Simulation summary

ZnMn$_2$Po$_4$ [#227], transition: Curie
functional: PBE force theorem, mean field
mean-field Curie temperature by the force theorem: 321 K

MnFeAs [P-62m], transition: Curie
functional: PBE force theorem, mean field
mean-field Curie temperature by the force theorem: 1032 K

CrSCl [#109], transition: Curie
functional: PBE force theorem, mean field
mean-field Curie temperature by the force theorem: 273 K